Simulation summary

Task: estimate the r2SCAN+rVV10 result for RbPtPaSe3 [Cmcm].
Answer: calculated minimum direct band gap 0.63 eV and calculated fundamental gap including spin–orbit effects 0.34 eV

Task: estimate the r2SCAN+rVV10 result for Na2NpI6 [R-3].
Answer: mh* (ab plane) 11 m_0 and hole effective mass along c 4.2 m_0

Task: estimate the DFT-r2SCAN result for CaPd5Au2 [I4/mmm].
Answer: bulk resistivity times mean free path along the axis where the product is largest 16.2 ×10⁻¹⁶ Ω m²

Task: estimate the DFT-r2SCAN result for Y4GeAs2S [P2/m].
Answer: G 53.5 GPa, elastic modulus (E) 131 GPa, Poisson coefficient 0.23, volumetric mass density 5.25 g/cm3, B 79.5 GPa and universal elastic anisotropy (AU) 0.51